{"formula": "fluorite-type LaH2", "sg": "Fm-3m", "xc": "BEEF-vdW", "E_form [eV per atom]": -0.59, "experiment": "formation enthalpy = -190 kJ/mol"}
{"formula": "promethium sesquioxide", "sg": "#164", "xc": "r2SCAN", "E_form [eV per atom]": -3.69}
{"formula": "johachidolite (CaAlB3O7)", "xc": "r2SCAN", "E_form [eV per atom]": -2.96}
{"formula": "Sr2B2S5", "sg": "#1", "xc": "r2SCAN+rVV10", "E_form [eV per atom]": -1.35}
{"formula": "C7H10CuF6NS2", "sg": "#15", "xc": "r2SCAN+rVV10", "E_form [eV per atom]": -0.59}
{"formula": "ZrRh2Cu", "sg": "#123", "xc": "r2SCAN", "E_form [eV per atom]": -0.65}
{"formula": "K3ScU2O9", "sg": "P-3m1", "xc": "r2SCAN", "E_form [eV per atom]": -3.10}
{"formula": "InGeAsSe", "sg": "R3m", "xc": "HSE06+D3", "E_form [eV per atom]": -0.26}
{"formula": "Co2Sn3", "sg": "C2/c", "xc": "r2SCAN", "E_form [eV per atom]": 0.14}
{"formula": "CsTlGeS3", "sg": "P-1", "xc": "r2SCAN+rVV10", "E_form [eV per atom]": -0.84}
{"formula": "MnInAl", "sg": "#47", "xc": "PET-OMat-S (machine-learned potential)", "E_form [eV per atom]": 0.01}
{"formula": "Ag2AuSb", "sg": "#139", "xc": "r2SCAN", "E_form [eV per atom]": 0.05}
{"formula": "sodium hydroselenide", "sg": "#166", "xc": "r2SCAN", "E_form [eV per atom]": -0.71, "experiment": "NaHSe (phase not stated): formation enthalpy = -27.8 kcal/mol (298 K)"}
{"formula": "MnxZn1−xPd (x = 0.25)", "sg": "#123", "case": "random alloy", "xc": "r2SCAN", "E_form [eV per atom]": -0.57}
{"formula": "BaNi2TiO6", "sg": "#8", "xc": "r2SCAN+U", "E_form [eV per atom]": -2.17}
{"formula": "YNi6Zn6", "sg": "#71", "xc": "r2SCAN", "E_form [eV per atom]": -0.29}
{"formula": "cadmium tetraphosphide", "sg": "#14", "xc": "PBEsol", "E_form [eV per atom]": -0.08}
{"formula": "CsYCdSe3", "sg": "#63", "xc": "PBE+D3", "E_form [eV per atom]": -1.38}
{"formula": "chrysoberyl (beryllium aluminum oxide)", "xc": "r2SCAN+rVV10", "E_form [eV per atom]": -3.29, "experiment": "formation enthalpy = -549.4 kcal/mol (298 K)"}
{"formula": "Ba2SrSb2", "sg": "#164", "xc": "r2SCAN", "E_form [eV per atom]": -1.23}
{"formula": "beta′-molybdic oxide", "sg": "#14", "xc": "r2SCAN+U", "E_form [eV per atom]": -1.90, "experiment": "MoO3 (orthorhombic MoO3 type, Pnma): formation enthalpy = -180.3 kcal/mol, or -1.955 eV/atom (298 K)"}
{"formula": "Sc4As3S", "sg": "#65", "xc": "PBEsol", "E_form [eV per atom]": -1.59}
{"formula": "Bi7O5F11", "sg": "#5", "xc": "revPBE+D3", "E_form [eV per atom]": -2.01}
{"formula": "Y4CBiSb", "sg": "#63", "xc": "r2SCAN+rVV10", "E_form [eV per atom]": -0.91}
{"formula": "Pb2ZrTiO6", "sg": "P4/mmm", "xc": "PBEsol", "E_form [eV per atom]": -2.45}
{"formula": "Ru3PtAl4", "sg": "#47", "xc": "PBEsol", "E_form [eV per atom]": -0.80}
{"formula": "TaRhNiAu", "sg": "#119", "xc": "r2SCAN+rVV10", "E_form [eV per atom]": -0.33}
{"formula": "HfTaAl6", "sg": "#123", "xc": "r2SCAN", "E_form [eV per atom]": -0.40}
{"formula": "Heusler Fe2MnSi", "xc": "PBE+D3", "E_form [eV per atom]": -0.42}
{"formula": "AlB3N2P2", "sg": "#25", "xc": "PET-MAD-S 1.6 (machine-learned potential)", "E_form [eV per atom]": -0.42}
{"formula": "C3H6N2O4", "sg": "P21/c", "xc": "r2SCAN+rVV10", "E_form [eV per atom]": -0.41}
{"formula": "TbTmCF2", "sg": "#156", "xc": "r2SCAN", "E_form [eV per atom]": -2.75}